Calculated properties

At the DD-RSH-CAM level, a Ni dopant on a Zn site (site 1 of 2) in Mg3Cd2Zn2O7 (No. 8) (1 out of 6) shows a calculated electronic gap between occupied and empty levels of 3.739 eV, a cell spin magnetic moment of 2 Bohr magnetons and a largest on-site spin moment of 1.856 Bohr magnetons.
At the rVV10 level, a Nb dopant on a Se site in 2H beta-gallium selenide (1 out of 16) shows a calculated electronic gap between occupied and empty levels of 0.142 eV.
At the HSE06 hybrid DFT level, a Ni dopant on a Zn site in zinc telluride (ZnTe) (No. 181) (1 out of 12) shows a calculated electronic gap between occupied and empty levels of 0.549 eV, a cell spin magnetic moment of 2 Bohr magnetons and a largest on-site spin moment of 1.416 Bohr magnetons.
According to DFT-LDA, a N dopant on an O site (site 3 of 3) in NaCr3O8 (No. 12) (1 out of 24) has a calculated electronic gap between occupied and empty levels of 0.176 eV.